Within r2SCAN+U+rVV10, Cs3Co2Cl7O4 in Amm2 is found to have a theoretical density of 3.46 g cm⁻³ and a formation energy with respect to competing phases of 35 meV atom⁻¹.

Within r²SCAN, ZrNbRe2 in Fm-3m is found to have a theoretical density of 13.63 g cm⁻³, a cohesive energy of the solid of 7.11 eV/atom and a density of states at the Fermi level of 0.60 per eV per atom.

In the lab, Co3Ta (α, Cu3Au type, Pm-3m) shows a density of 12.25 g/cm³ (X-ray density, metastable phase, X-ray diffraction). Within GGA-PBE, Co3Ta in R-3m is found to have a theoretical density of 12.38 g cm⁻³, a formation energy with respect to competing phases of -71 meV atom⁻¹, a cohesive energy of the solid of 6.04 eV/atom and a density of states at the Fermi level of 0.87 per eV per atom.

Within r²SCAN, Ni2Mg4CuO8 in P-1 is found to have a theoretical density of 4.66 g cm⁻³, a formation energy with respect to competing phases of 36 meV atom⁻¹ and a cohesive energy of the solid of 4.88 eV/atom.

CsBH4S4 in I-4 was studied in r²SCAN, where its theoretical density equals 2.37 g cm⁻³, its formation energy with respect to competing phases equals -28 meV atom⁻¹ and its cohesive energy of the solid equals 3.35 eV/atom.

Within r²SCAN, PtV2N in P6_3/mmc is found to have a theoretical density of 11.14 g cm⁻³, a cohesive energy of the solid of 5.90 eV/atom and a density of states at the Fermi level of 0.64 per eV per atom.

Within GGA-PBEsol, GaZnCa in Imm2 is found to have a theoretical density of 4.82 g cm⁻³ and a density of states at the Fermi level of 0.36 per eV per atom.

Li2AgIn in F-43m was studied in GGA-PBE, where its theoretical density equals 5.47 g cm⁻³, its formation energy with respect to competing phases equals -34 meV atom⁻¹, its cohesive energy of the solid equals 2.31 eV/atom and its density of states at the Fermi level equals 0.33 per eV per atom.

NiMn in Pnma was studied in r²SCAN, where its theoretical density equals 7.92 g cm⁻³, its cohesive energy of the solid equals 4.14 eV/atom and its density of states at the Fermi level equals 0.411 per eV per atom.

Eu2PO3N in C2/m was studied in r2SCAN+rVV10, where its theoretical density equals 7.10 g cm⁻³, its formation energy with respect to competing phases equals 31 meV atom⁻¹ and its cohesive energy of the solid equals 5.72 eV/atom.

CrMo2B2 in P4/mbm was studied in GGA-PBE, where its theoretical density equals 8.32 g cm⁻³, its formation energy with respect to competing phases equals -32 meV atom⁻¹, its cohesive energy of the solid equals 6.30 eV/atom and its density of states at the Fermi level equals 0.63 per eV per atom.

Within r²SCAN, FeBaOSI in C2/m is found to have a theoretical density of 4.15 g cm⁻³, a formation energy with respect to competing phases of 84 meV atom⁻¹ and a cohesive energy of the solid of 4.48 eV/atom.

ReWCl7 in C2/m was studied in r2SCAN+U+rVV10, where its theoretical density equals 4.71 g cm⁻³ and its formation energy with respect to competing phases equals 9 meV atom⁻¹.

InTl4Te3 in I4/mcm was studied in r2SCAN+rVV10, where its theoretical density equals 8.74 g cm⁻³, its formation energy with respect to competing phases equals 16 meV atom⁻¹, its cohesive energy of the solid equals 2.80 eV/atom and its density of states at the Fermi level equals 0.18 per eV per atom.

Within r2SCAN+rVV10, AgCa2O3 in Immm is found to have a theoretical density of 4.84 g cm⁻³, a formation energy with respect to competing phases of 97 meV atom⁻¹, a cohesive energy of the solid of 4.88 eV/atom and a density of states at the Fermi level of 0.10 per eV per atom.

Pd2RhMn3As3 in Amm2 was studied in r²SCAN, where its theoretical density equals 8.26 g cm⁻³, its cohesive energy of the solid equals 4.00 eV/atom and its density of states at the Fermi level equals 0.388 per eV per atom.

RuCuNi in P3m1 was studied in GGA-PBEsol, where its theoretical density equals 10.39 g cm⁻³, its nearest-neighbor distance averaged over all atoms equals 2.502 Å, its unit-cell parameter a equals 2.578 Å, its cell parameter along the c axis equals 6.203 Å and its ⟨d_NN⟩ (Ru site, 12-fold coordination) equals 2.574 Å.

CuYBaTe2S in Cmcm was studied in r²SCAN, where its theoretical density equals 5.68 g cm⁻³, its formation energy with respect to competing phases equals 18 meV atom⁻¹ and its cohesive energy of the solid equals 4.56 eV/atom.

Within r²SCAN, In3Cu3Se4Br4 in P-4 is found to have a theoretical density of 5.00 g cm⁻³, a formation energy with respect to competing phases of 25 meV atom⁻¹ and a cohesive energy of the solid of 3.10 eV/atom.

Within r²SCAN, Sr2KClF4 in P4mm is found to have a theoretical density of 3.35 g cm⁻³.

Within r²SCAN, MoZrC2 in R-3m is found to have a theoretical density of 7.62 g cm⁻³, a formation energy with respect to competing phases of 103 meV atom⁻¹, a cohesive energy of the solid of 7.12 eV/atom and a density of states at the Fermi level of 0.31 per eV per atom.

Within r²SCAN, In5CoLa in P4/mmm is found to have a theoretical density of 7.81 g cm⁻³, a formation energy with respect to competing phases of 15 meV atom⁻¹ and a cohesive energy of the solid of 3.28 eV/atom.

Within r²SCAN, Pb3In4Na in P-6m2 is found to have a theoretical density of 8.13 g cm⁻³, a formation energy with respect to competing phases of 61 meV atom⁻¹, a cohesive energy of the solid of 2.43 eV/atom and a density of states at the Fermi level of 0.50 per eV per atom.

Within r²SCAN, V3U2P in P6_3/mmc is found to have a theoretical density of 11.27 g cm⁻³, a cohesive energy of the solid of 4.98 eV/atom and a density of states at the Fermi level of 1.55 per eV per atom.

Within r2SCAN+rVV10, ScLiRb2Cl6 in Fm-3m is found to have a theoretical density of 2.89 g cm⁻³, a formation energy with respect to competing phases of -18 meV atom⁻¹ and a cohesive energy of the solid of 3.95 eV/atom.

In3ZnBa in I4mm was studied in GGA-PBEsol, where its theoretical density equals 6.86 g cm⁻³ and its density of states at the Fermi level equals 0.41 per eV per atom.

Within GGA-PBE, AlCaGeH in P3m1 is found to have a theoretical density of 3.26 g cm⁻³, a formation energy with respect to competing phases of 1 meV atom⁻¹ and a cohesive energy of the solid of 3.29 eV/atom.

Within GGA-PBE, ScNdN2 in R-3m is found to have a theoretical density of 6.30 g cm⁻³ and a density of states at the Fermi level of 0.04 per eV per atom.

Within GGA-PBEsol, Cs4ClF3 in Pm-3m is found to have a theoretical density of 4.144 g cm⁻³, a nearest-neighbor distance averaged over all atoms of 3.150 Å, a unit-cell parameter a of 6.300 Å, an average distance d_avg from F to the 6 nearest atoms of 3.150 Å and an average distance d_avg from Cl to the 6 nearest atoms of 3.150 Å.

Within GGA-PBE, MoTi in Cmmm is found to have a theoretical density of 7.48 g cm⁻³, a formation energy with respect to competing phases of 13 meV atom⁻¹, a cohesive energy of the solid of 5.87 eV/atom and a density of states at the Fermi level of 1.20 per eV per atom.

CeRuN2 in P4/mmm was studied in r²SCAN, where its theoretical density equals 8.69 g cm⁻³, its cohesive energy of the solid equals 5.88 eV/atom and its density of states at the Fermi level equals 0.945 per eV per atom.

Measurements on NaO2 (Pnnm) find a density of 2.25 g/cm³ (marcasite type (III), below -77 C). Within r²SCAN, sodium superoxide in Pnnm is found to have a theoretical density of 2.31 g cm⁻³, a formation energy with respect to competing phases of -45 meV atom⁻¹ and a cohesive energy of the solid of 3.11 eV/atom.